DFT results

At the HSE06 level, YLu2TaO7 [Cmcm, orthorhombic] shows a unit cell volume of 565.2 Å³ and a number of formula units Z of 4.